[r2SCAN with HSE06 band edges] Na₂K₄Si₆O₁₅ in C2/c, P_Si defect, site 8f at 0.07 0.25 0.89, in the growth that favours it most: formation energy with Fermi level in mid gap = 0.54 eV
[r²SCAN] Rb3AgPd2F9 in P-3m1: states at the Fermi level = 0.21 per eV per atom
[r²SCAN] MgPtAu2 in I-4m2: plasma frequency = 6.51 eV, rms Fermi velocity = 10.8 ×10⁵ m/s, resistivity times mean free path = 12.7 ×10⁻¹⁶ Ω m², lowest plasma frequency = 5.76 eV, highest plasma frequency = 7.80 eV, resistivity times mean free path along best axis = 8.73 ×10⁻¹⁶ Ω m²
[r²SCAN] intermetallic Sc₂FeZn₃ in R-3m: net moment = 0.32 μB/atom
[r2SCAN with HSE06 band edges] delafossite silver gallium oxide in R-3m, Ag_Ga defect, in equilibrium with the phases into which the crystal would decompose: formation energy with Fermi level at valence band top (charge -1) = 3.53 eV, formation energy with Fermi level at valence band top (charge -2) = 5.70 eV
[r2SCAN+U] MnReF6 in R-3: electron mass (in the ab plane) = 10 m_e, electron mass (along c) = 28 m_e
[r2SCAN+rVV10] La₄SiTe₂Se in P2/m: permittivity at 633 nm (ε1) = 4.2, permittivity at 633 nm (ε2) = 5.7
[HSE06] V₄O₃F₉ in P1: sizes of the largest moments within atomic spheres (V) = 1.49 μB, sizes of the largest moments within atomic spheres (O) = 0.15 μB
[rev-vdW-DF2] Fe2P-type palladium silicide, +1% biaxial strain in the (10-10) plane: density of states within about 0.2 eV of the Fermi level = 0.218 states/eV per atom
[r2SCAN with HSE06 band edges] zircon-type YAsO4 in I41/amd, O vacancy, in the growth that favours it most (remark: further charges may be stable): formation energy with Fermi level in mid gap = 0.56 eV
[r2SCAN+rVV10] VK₄P₂S₉ in Pna2₁: site moments (V) = 0.90 μB
[r2SCAN+SOC] bismuth silicon oxide (Bi₁₂SiO₂₀) in I23, conduction electrons: Seebeck coefficient at 900 K (doping 1e+18 per cm³) = -681 μV/K, Seebeck coefficient at 900 K (doping 1e+19 per cm³) = -482 μV/K, Seebeck coefficient at 900 K (doping 1e+20 per cm³) = -286 μV/K, Seebeck coefficient at 900 K (doping 1e+21 per cm³) = -105 μV/K
[r2SCAN+U] CrCuAsO₆ in P4₂nm: mean Bader charge (Cu) = 1.51 e, mean Bader charge (Cr) = 2.13 e, mean Bader charge (As) = 2.92 e, mean Bader charge (O) = -1.09 e
[r²SCAN] β-lithium orthotantalate, (010) facet: surface ionization energy = 6.25 eV
[r2SCAN+rVV10] 2H-tungsten telluride, at 3 GPa: lattice constant a = 3.500 Å, lattice constant c = 13.70 Å, density = 10.03 g/cm³, mean distance to the nearest neighbour = 2.712 Å, shortest distance from W to its first shell of neighbours = 2.712 Å, longest distance from W to its first shell of neighbours = 2.712 Å; vs experimental value: WTe2 (Pmn21) at ambient pressure: density 9.43 g/cm³
[r²SCAN] lanthanum scandium zirconium oxide LaSc₂ZrO in P4/mmm: states at the Fermi level per eV per atom of its element (La 5d) = 0.56, states at the Fermi level per eV per atom of its element (La 4f) = 0.27, states at the Fermi level per eV per atom of its element (Sc 3d) = 0.93, states at the Fermi level per eV per atom of its element (Zr 4d) = 2.20, states at the Fermi level per eV per atom of its element (O 2p) = 0.030